## Sr$_{4}$CrMoO$_{8}$ (space group C2/m)
r2SCAN+U results
B/G ratio: 1.74
speed of sound (longitudinal): 6.69 km s⁻¹
transverse wave speed c$_{T}$: 3.82 km s⁻¹
mean sound velocity v$_{m}$: 4.24 km s⁻¹
Debye temperature: 529 K
minimum phonon thermal conductivity: 1.4 W/mK

## Sc$_{4}$CoRh$_{2}$ (space group R$\bar{3}$m)
r2SCAN meta-GGA results
remark: metallic, and in good metals electrons carry most of the heat
B/G ratio: 2.66
speed of sound (longitudinal): 5.17 km s⁻¹
transverse wave speed c$_{T}$: 2.59 km s⁻¹
mean sound velocity v$_{m}$: 2.90 km s⁻¹
Debye temperature: 328 K
minimum phonon thermal conductivity: 0.83 W/mK

## La2CoSnO6 (space group C2/m)
r2SCAN+U results
B/G ratio: 2.68
speed of sound (longitudinal): 5.68 km s⁻¹
transverse wave speed c$_{T}$: 2.84 km s⁻¹
mean sound velocity v$_{m}$: 3.18 km s⁻¹
Debye temperature: 402 K
minimum phonon thermal conductivity: 1.1 W/mK

## ErCuW$_{2}$O$_{8}$ (space group P$\bar{1}$)
r2SCAN meta-GGA results
B/G ratio: 1.95
speed of sound (longitudinal): 4.67 km s⁻¹
transverse wave speed c$_{T}$: 2.57 km s⁻¹
mean sound velocity v$_{m}$: 2.87 km s⁻¹
Debye temperature: 367 K
minimum phonon thermal conductivity: 1.0 W/mK

## Sc$_{6}$Cu$_{5}$Ge (space group Immm)
r2SCAN meta-GGA results
remark: metallic, and in good metals electrons carry most of the heat
B/G ratio: 2.25
speed of sound (longitudinal): 5.35 km s⁻¹
transverse wave speed c$_{T}$: 2.83 km s⁻¹
mean sound velocity v$_{m}$: 3.16 km s⁻¹
Debye temperature: 364 K
minimum phonon thermal conductivity: 0.92 W/mK

## V$_{3}$Ni$_{20}$B$_{6}$ (space group Fm$\bar{3}$m)
r2SCAN meta-GGA results
remark: metallic, and in good metals electrons carry most of the heat
B/G ratio: 2.39
speed of sound (longitudinal): 6.94 km s⁻¹
transverse wave speed c$_{T}$: 3.59 km s⁻¹
mean sound velocity v$_{m}$: 4.02 km s⁻¹
Debye temperature: 564 K
minimum phonon thermal conductivity: 1.7 W/mK

## Ba2ZnS3 (space group Pnma)
r2SCAN+rVV10 results
B/G ratio: 1.75
speed of sound (longitudinal): 4.38 km s⁻¹
transverse wave speed c$_{T}$: 2.49 km s⁻¹
mean sound velocity v$_{m}$: 2.77 km s⁻¹
Debye temperature: 277 K
minimum phonon thermal conductivity: 0.59 W/mK

## Cs2NbF6 (space group P-3m1)
r2SCAN meta-GGA results
B/G ratio: 2.17
speed of sound (longitudinal): 3.04 km s⁻¹
transverse wave speed c$_{T}$: 1.62 km s⁻¹
mean sound velocity v$_{m}$: 1.81 km s⁻¹
Debye temperature: 201 K
minimum phonon thermal conductivity: 0.49 W/mK

## V$_{5}$Ru$_{6}$Ir (space group Immm)
r2SCAN meta-GGA results
remark: metallic, and in good metals electrons carry most of the heat
B/G ratio: 2.58
speed of sound (longitudinal): 6.28 km s⁻¹
transverse wave speed c$_{T}$: 3.18 km s⁻¹
mean sound velocity v$_{m}$: 3.56 km s⁻¹
Debye temperature: 445 K
minimum phonon thermal conductivity: 1.2 W/mK

## Cu$_{3}$(SeO$_{3}$)$_{2}$Cl$_{2}$ (space group P$\bar{1}$)
r2SCAN meta-GGA results
B/G ratio: 2.15
speed of sound (longitudinal): 3.83 km s⁻¹
transverse wave speed c$_{T}$: 2.05 km s⁻¹
mean sound velocity v$_{m}$: 2.29 km s⁻¹
Debye temperature: 272 K
minimum phonon thermal conductivity: 0.70 W/mK

## Mn$_{6}$CoIr (space group Cmmm)
r2SCAN meta-GGA results
remark: metallic, and in good metals electrons carry most of the heat
B/G ratio: 1.89
speed of sound (longitudinal): 4.33 km s⁻¹
transverse wave speed c$_{T}$: 2.41 km s⁻¹
mean sound velocity v$_{m}$: 2.69 km s⁻¹
Debye temperature: 335 K
minimum phonon thermal conductivity: 0.89 W/mK

## UMoO5 (space group Pcca)
r2SCAN+U results
B/G ratio: 2.38
speed of sound (longitudinal): 6.04 km s⁻¹
transverse wave speed c$_{T}$: 3.14 km s⁻¹
mean sound velocity v$_{m}$: 3.51 km s⁻¹
Debye temperature: 434 K
minimum phonon thermal conductivity: 1.2 W/mK